First-principles data

With r²SCAN+U, we obtain for Sr3NiPtO6 [R-3c, #167] (at 300 K) a lattice contribution to the thermal conductivity parallel to a of 2.9 W/(m K), a b-axis lattice thermal conductivity of 2.9 W/(m K) and a lattice thermal conductivity along the c axis of 3.7 W/(m K).